Simulation summary

TlErSe2 in R-3m; r2SCAN+rVV10; rms thermal displacement of Tl atoms parallel to c at 298 K: 0.150 angstrom; 298 K rms displacement ⟨u_⊥c²⟩^(1/2) of thallium atoms: 0.147 angstrom; rms thermal displacement of Er atoms parallel to c at 298 K: 0.102 angstrom; 298 K rms displacement ⟨u_⊥c²⟩^(1/2) of erbium atoms: 0.087 angstrom; rms thermal displacement of Se atoms parallel to c at 298 K: 0.098 angstrom; 298 K rms displacement ⟨u_⊥c²⟩^(1/2) of selenium atoms: 0.095 angstrom
RuCs2O4 in Pnma, #62; r²SCAN; rms displacement of O along the a axis at 298 K: 0.182 angstrom; u_rms(O) along b at 298 K: 0.200 angstrom; rms thermal displacement of O atoms parallel to c at 298 K: 0.195 angstrom
PdAu2O4 in P4/ncc; r²SCAN; rms thermal displacement of Pd atoms parallel to c at 298 K: 0.061 angstrom; 298 K rms displacement ⟨u_⊥c²⟩^(1/2) of palladium atoms: 0.064 angstrom; rms thermal displacement of Au atoms parallel to c at 298 K: 0.062 angstrom; 298 K rms displacement ⟨u_⊥c²⟩^(1/2) of gold atoms: 0.066 angstrom; rms thermal displacement of O atoms parallel to c at 298 K: 0.087 angstrom; 298 K rms displacement ⟨u_⊥c²⟩^(1/2) of oxygen atoms: 0.088 angstrom
Li2UO4 in Pnma; r²SCAN; rms displacement of O along the a axis at 298 K: 0.091 angstrom; u_rms(O) along b at 298 K: 0.098 angstrom; rms thermal displacement of O atoms parallel to c at 298 K: 0.094 angstrom
Sr4NiO6 in R-3c; r2SCAN+U; rms thermal displacement of Sr atoms parallel to c at 298 K: 0.077 angstrom; 298 K rms displacement ⟨u_⊥c²⟩^(1/2) of strontium atoms: 0.078 angstrom; rms thermal displacement of Ni atoms parallel to c at 298 K: 0.057 angstrom; 298 K rms displacement ⟨u_⊥c²⟩^(1/2) of nickel atoms: 0.060 angstrom; rms thermal displacement of O atoms parallel to c at 298 K: 0.079 angstrom; 298 K rms displacement ⟨u_⊥c²⟩^(1/2) of oxygen atoms: 0.082 angstrom
LuCsS2 in P6_3/mmc, #194; r2SCAN+rVV10; rms thermal displacement of Cs atoms parallel to c at 298 K: 0.110 angstrom; 298 K rms displacement ⟨u_⊥c²⟩^(1/2) of cesium atoms: 0.119 angstrom; rms thermal displacement of Lu atoms parallel to c at 298 K: 0.088 angstrom; 298 K rms displacement ⟨u_⊥c²⟩^(1/2) of lutetium atoms: 0.082 angstrom; rms thermal displacement of S atoms parallel to c at 298 K: 0.089 angstrom; 298 K rms displacement ⟨u_⊥c²⟩^(1/2) of sulfur atoms: 0.089 angstrom
BaSiP2O8 in C2/m, #12; r²SCAN; rms displacement of P along the a axis at 298 K: 0.062 angstrom; u_rms(P) along b at 298 K: 0.059 angstrom; rms thermal displacement of P atoms parallel to c at 298 K: 0.063 angstrom; rms displacement of O along the a axis at 298 K: 0.085 angstrom; u_rms(O) along b at 298 K: 0.087 angstrom; rms thermal displacement of O atoms parallel to c at 298 K: 0.084 angstrom
NiSiSe3 in C2/m; r2SCAN+rVV10; rms displacement of Ni along the a axis at 298 K: 0.139 angstrom; u_rms(Ni) along b at 298 K: 0.087 angstrom; rms thermal displacement of Ni atoms parallel to c at 298 K: 0.122 angstrom; rms displacement of Si along the a axis at 298 K: 0.141 angstrom; u_rms(Si) along b at 298 K: 0.088 angstrom; rms thermal displacement of Si atoms parallel to c at 298 K: 0.123 angstrom
RbLi6B2O6F in Pnma, #62; r²SCAN; rms displacement of B along the a axis at 298 K: 0.077 angstrom; u_rms(B) along b at 298 K: 0.093 angstrom; rms thermal displacement of B atoms parallel to c at 298 K: 0.081 angstrom; rms displacement of O along the a axis at 298 K: 0.089 angstrom; u_rms(O) along b at 298 K: 0.122 angstrom; rms thermal displacement of O atoms parallel to c at 298 K: 0.089 angstrom
MgCN2 in R-3m, #166; r²SCAN; rms thermal displacement of Mg atoms parallel to c at 298 K: 0.081 angstrom; 298 K rms displacement ⟨u_⊥c²⟩^(1/2) of magnesium atoms: 0.087 angstrom; rms thermal displacement of C atoms parallel to c at 298 K: 0.071 angstrom; 298 K rms displacement ⟨u_⊥c²⟩^(1/2) of carbon atoms: 0.083 angstrom; rms thermal displacement of N atoms parallel to c at 298 K: 0.072 angstrom; 298 K rms displacement ⟨u_⊥c²⟩^(1/2) of nitrogen atoms: 0.099 angstrom
Zr9S2 in I4_1/amd, #141; r²SCAN; rms thermal displacement of Zr atoms parallel to c at 298 K: 0.077 angstrom; 298 K rms displacement ⟨u_⊥c²⟩^(1/2) of zirconium atoms: 0.076 angstrom; rms thermal displacement of S atoms parallel to c at 298 K: 0.070 angstrom; 298 K rms displacement ⟨u_⊥c²⟩^(1/2) of sulfur atoms: 0.078 angstrom
BaNiP2O8 in P-3, #147; r2SCAN+U; rms thermal displacement of O atoms parallel to c at 298 K: 0.096 angstrom; 298 K rms displacement ⟨u_⊥c²⟩^(1/2) of oxygen atoms: 0.081 angstrom